First-principles data

At the r2SCAN meta-GGA level, Sc4NiPt2Ag [R-3m] shows a width of the hyperbolic frequency range of 0.00 eV and a mean imaginary dielectric constant ε₂ due to interband transitions at wavelengths of 800 to 2500 nm of 26.
According to r2SCAN meta-GGA, ordered LaCu2Ga0.5Al1.5 [P-4m2] has a width of the hyperbolic frequency range of 0.00 eV and a mean imaginary dielectric constant ε₂ due to interband transitions at wavelengths of 800 to 2500 nm of 32.
According to r2SCAN meta-GGA, KNi2S2 [I4/mmm] has a width of the hyperbolic frequency range of 0.14 eV and a mean imaginary dielectric constant ε₂ due to interband transitions at wavelengths of 800 to 2500 nm of 5.4.
According to r2SCAN meta-GGA, Cu1 Ga4 Rh1 Sc2 [Amm2] has a width of the hyperbolic frequency range of 0.00 eV and a mean imaginary dielectric constant ε₂ due to interband transitions at wavelengths of 800 to 2500 nm of 30.
According to r2SCAN meta-GGA, In5 Pd1 Zr1 [P4/mmm] has a width of the hyperbolic frequency range of 0.00 eV and a mean imaginary dielectric constant ε₂ due to interband transitions at wavelengths of 800 to 2500 nm of 31.
According to r2SCAN meta-GGA, Y2IrCu3Ge4 [P-4m2] has a width of the hyperbolic frequency range of 0.00 eV and a mean imaginary dielectric constant ε₂ due to interband transitions at wavelengths of 800 to 2500 nm of 37.
According to r2SCAN meta-GGA, B6 La1 Mo2 [Immm] has a width of the hyperbolic frequency range of 0.00 eV and a mean imaginary dielectric constant ε₂ due to interband transitions at wavelengths of 800 to 2500 nm of 39.
At the r²SCAN+rVV10 level, Ba1 Bi3 In1 [Pmn21] shows a width of the hyperbolic frequency range of 0.00 eV and a mean imaginary dielectric constant ε₂ due to interband transitions at wavelengths of 800 to 2500 nm of 36.